Simulation summary

When Na6P4O10·4H2O (space group P-1) is calculated with DFT-r2SCAN, the cell volume is 358.4 Å³ and the number of formula units Z is 1.

We ran CHGNet 0.3.0 (machine-learned potential) on hafnium nitride (HfN) (space group #194) and found that its unit cell volume (4 atoms) is 46.66 Å³.